DFT results

chromic anhydride (CrO₃) (Pm-3m, cubic) / r²SCAN-L (remark: not the ground state) / conventional cell volume: 32.81 Å³ / number of atoms in the cell: 4
Cr3Co (Pm-3n) / PBEsol / conventional cell volume (Z = 2): 87.69 Å³ / volume per atom: 10.96 Å³
HgMg2SSe2 (P3m1) / Hartree-Fock / conventional cell volume: 163.1 Å³ / number of formula units Z: 1 / volume per atom: 27.18 Å³
Zr₅Pb₂C₃ (R-3m, rhombohedral) / r2SCAN / conventional cell volume (hexagonal axes): 525.9 Å³ / number of formula units Z: 3
InMnOSe (P4/nmm, tetragonal) / PET-OMat-S (machine-learned potential) / conventional cell volume: 180.3 Å³ / number of formula units Z: 2
copper manganese tin sulfide (Cu₂MnSnS₄) (Fmm2, orthorhombic) / PBEsol / conventional cell volume: 626.9 Å³ / number of atoms in the cell: 32 / volume per atom: 19.59 Å³
SnGe3HfSiAs8 (Pm) / PET-OMAD-S (machine-learned potential) / conventional cell volume: 355.4 Å³ / number of formula units Z: 1 / volume per atom: 25.39 Å³
Co₃AlNi₄ (P2/m, monoclinic) / EAM (force field) / conventional cell volume: 92.37 Å³ / number of formula units Z: 1
beta-moly disilicide (P6₂22, hexagonal) / PBEsol / conventional cell volume (Z = 3): 119.2 Å³ / volume per atom: 13.24 Å³
Mn₆Pt₂N (P4/mmm, tetragonal) / PBE / conventional cell volume (Z = 1): 115.3 Å³ / volume per atom: 12.81 Å³
ScLuAl₂O₆ (R3, rhombohedral) / MACE-MPA-0 (machine-learned potential) / conventional cell volume (hexagonal axes): 319.0 Å³ / number of atoms in the cell: 30 / volume per atom: 10.63 Å³
TaPt (P4/mmm) / HSE06 / conventional cell volume: 32.04 Å³ / number of atoms in the cell: 2
PdAuAgSn2 (P3m1) / HISS / conventional cell volume (Z = 1): 102.4 Å³ / volume per atom: 20.48 Å³
Cr₅Co₃ (Cmmm, orthorhombic) / PBEsol / conventional cell volume: 172.0 Å³ / number of atoms in the cell: 16
SrCd₄ (I4/mmm, tetragonal) / r²SCAN+rVV10 / conventional cell volume (10 atoms): 260.7 Å³ / volume per atom: 26.07 Å³
RuSiS (P21/c) / r2SCAN / conventional cell volume: 181.6 Å³ / number of formula units Z: 4